First-principles data

At the r2SCAN meta-GGA level, ZrFe (Pm-3m) shows a conventional cell volume of 32.32 Å³ and a number of formula units Z of 1.
At the r²SCAN+rVV10 level, CdSn2Se3 (I4/mmm) shows a unit cell volume of 308.1 Å³ and a number of atoms in the cell of 12.
According to PET-OMat-S (machine-learned potential), Mg5PrY2 (Fmmm) has a conventional cell volume of 856.8 Å³, a number of atoms in the cell of 32 and a volume per atom of 26.78 Å³.
According to MACE-MPA-0 (machine-learned potential), Sr2Cu2ZnO2Se2 (I4/mmm) has a unit cell volume (18 atoms) of 311.6 Å³.
According to PET-OMat-S (machine-learned potential), CoPdNi5 (Imm2) has a volume of the conventional unit cell of 161.0 Å³ and a number of atoms in the cell of 14.
According to r²SCAN+U+rVV10, In2VCl2F2 (C2/m) has a cell volume (14 atoms) of 296.7 Å³ and a volume per atom of 21.19 Å³.
According to PET-OMat-S (machine-learned potential), LaPtSiGe (Amm2) has a unit-cell volume (16 atoms) of 329.9 Å³ and a volume per atom of 20.62 Å³.
According to r2SCAN meta-GGA, Ta3Ga2 (P4_132) has a unit cell volume (Z = 4) of 329.2 Å³ and a volume per atom of 16.46 Å³.